DFT results

r2SCAN gives a chlorine–oxygen defect pair (Cl_O–O_i) in monoclinic O2Zr (P21/c) a metastable transition level above valence band (+2/+1) of 0.07 eV. r2SCAN gives N on O's site next to a vacancy of O in bixbyite In2O3 (Ia-3) (remark: the host may rearrange around N_O–v_O(+6); N_O–v_O(+6) may not be converged) a metastable transition level above valence band (+6/+5) of -0.29 eV. r2SCAN predicts that a vacancy–hydrogen defect pair (V_Si–H_i) in tetragonal HfO4Si (I41/amd) (remark: the host may rearrange around v_Si–H_i(0)) has a metastable transition level above valence band (0/-1) of 2.07 eV. r2SCAN gives Ga on Zn's site next to N on O's site in InGaZnO4 (P2/m) (an ordered alloy) (remark: Ga_Zn–N_O(+4) may not be converged) a metastable transition level above valence band (+4/+3) of -0.11 eV. r2SCAN predicts that an oxygen–silicon defect pair (OAs–SiGa) in zinc-blende AsGa (remark: O_As–Si_Ga(-2) has rearranged away from the named sites) has a metastable transition level above valence band (-1/-2) of 0.54 eV. r2SCAN predicts that a carbon–tantalum defect pair (CO–TaHf) in m-HfO2 has a metastable transition level above valence band (+2/+1) of 2.00 eV, a metastable transition level above valence band (+1/0) of 1.69 eV and a metastable transition level above valence band (0/-1) of 1.92 eV. HSE06 gives an oxygen–oxygen defect pair (O_i–O_i) in ordered Hf0.5Zr0.5O2 (Pc) (ordered alloy) a metastable transition level above valence band (+3/+2) of 0.48 eV, a metastable transition level below conduction band (+3/+2) of 5.10 eV, a metastable transition level above valence band (+2/+1) of 1.26 eV, a metastable transition level below conduction band (+2/+1) of 4.32 eV, a metastable transition level above valence band (+1/0) of 0.91 eV and a metastable transition level below conduction band (+1/0) of 4.67 eV. HSE06 gives a vacancy of Ti next to interstitial H in anatase TiO2 (I41/amd) a metastable transition level above valence band (-1/-2) of 2.15 eV, a metastable transition level below conduction band (-1/-2) of 1.50 eV, a metastable transition level above valence band (-2/-3) of 1.06 eV and a metastable transition level below conduction band (-2/-3) of 2.58 eV. r2SCAN gives a gallium–silicon defect pair (GaAl–SiAl) in theta-Al2O3 a metastable transition level above valence band (+1/0) of 5.09 eV and a metastable transition level above valence band (0/-1) of 4.79 eV. r2SCAN predicts that Li on Mg's site next to N on O's site in MgO (Fm-3m) has a metastable transition level above valence band (+3/+2) of 0.37 eV, a metastable transition level above valence band (+2/+1) of 0.64 eV and a metastable transition level above valence band (+1/0) of -0.22 eV. HSE06 predicts that Te on As's site next to a vacancy of As in zinc-blende AlAs (F-43m) (remark: Te_As–v_As can rearrange into a lower defect) has a metastable transition level above valence band (+2/+1) of 1.00 eV, a metastable transition level below conduction band (+2/+1) of 1.09 eV, a metastable transition level above valence band (+1/0) of 0.84 eV and a metastable transition level below conduction band (+1/0) of 1.25 eV. r2SCAN predicts that Ge on Al's site next to Ti on Al's site in wurtzite AlN (P63mc) has a metastable transition level above valence band (+1/0) of 3.88 eV and a metastable transition level above valence band (0/-1) of 3.67 eV. r2SCAN predicts that a sodium–sodium defect pair (NaCd–NaCd) in zinc-blende CdTe (F-43m) has a metastable transition level above valence band (-1/-2) of 0.30 eV. r2SCAN gives C on N's site next to Ca on Ga's site in wurtzite GaN (P63mc) a metastable transition level above valence band (+3/+2) of -0.03 eV, a metastable transition level above valence band (+2/+1) of 0.50 eV, a metastable transition level above valence band (+1/0) of -0.04 eV and a metastable transition level above valence band (0/-1) of 0.20 eV. HSE06 gives Ge on La's site next to a vacancy of La in hexagonal La2O3 (P-3m1) (remark: some electrons of Ge_La–v_La(-6) may be the host's own; Ge_La–v_La(-6) may not be converged; Ge_La–v_La can rearrange into a lower defect; the host may rearrange around Ge_La–v_La(-6)) a metastable transition level above valence band (-5/-6) of 4.45 eV and a metastable transition level below conduction band (-5/-6) of 0.86 eV. r2SCAN gives a niobium–vacancy defect pair (NbSn–VO) in rutile O2Sn a metastable transition level above valence band (+3/+2) of 1.28 eV and a metastable transition level above valence band (+2/+1) of 1.36 eV. r2SCAN gives a cadmium–hydrogen defect pair (Cd_Ga–H_i) in 3C-GaP a metastable transition level above valence band (-1/-2) of 1.31 eV. r2SCAN predicts that a phosphorus–tin defect pair (PC–SnC) in cubic diamond (C) has a metastable transition level above valence band (+1/0) of 3.59 eV. r2SCAN predicts that a carbon–silicon defect pair (CN–SiN) in β-N4Si3 (P63/m) (remark: the host may rearrange around C_N–Si_N(+4); C_N–Si_N(+4) may not be converged) has a metastable transition level above valence band (+4/+3) of -0.66 eV. HSE06 predicts that a nitrogen–vacancy defect pair (NO–VY) in cubic O3Y2 (Ia-3) has a metastable transition level above valence band (-1/-2) of 3.45 eV, a metastable transition level below conduction band (-1/-2) of 2.21 eV, a metastable transition level above valence band (-2/-3) of 2.87 eV and a metastable transition level below conduction band (-2/-3) of 2.79 eV. r2SCAN predicts that a vacancy–hydrogen defect pair (V_Zn–H_i) in zinc-blende TeZn (remark: v_Zn–H_i(-3) is lower with its parts further apart) has a metastable transition level above valence band (-2/-3) of 1.16 eV.